{"formula": "Fe3O4", "sg": "Imma, no. 74", "xc": "r2SCANh", "total magnetic moment [μB/formula unit]": 0.50}
{"formula": "NbMo4Co", "sg": "F-43m", "xc": "r2SCAN", "remark": "not the ground state", "total magnetic moment [μB/formula unit]": 3.35}
{"formula": "β-LuBO3", "xc": "r2SCANh", "total magnetic moment [μB/formula unit]": 0.00}
{"formula": "Cs2OsBr6", "sg": "Fm-3m, no. 225", "xc": "PBEsol", "total magnetic moment [μB/formula unit]": 2.00}
{"formula": "Co8CN", "sg": "Fm-3m, no. 225", "xc": "PBE", "remark": "another spin order may be lower", "total magnetic moment [μB/formula unit]": 12.49}
{"formula": "Cr3Hf2Ta3C8", "sg": "P2/m, no. 10", "xc": "r2SCAN", "remark": "another spin order may be lower", "total magnetic moment [μB/formula unit]": 7.16}
{"formula": "Rb2BiCl3F2", "sg": "P21/m", "xc": "r2SCAN+rVV10", "total magnetic moment [μB/formula unit]": 0.00}
{"formula": "Pb2TeSe", "sg": "R-3m, no. 166", "xc": "r2SCAN", "total magnetic moment [μB/formula unit]": 0.00}